Simulation summary

r²SCAN run on LiTlCuF6 (space group P-31c) finished: electron effective mass in the ab plane = 6.6 m₀, effective electron mass in the c direction = 16 m₀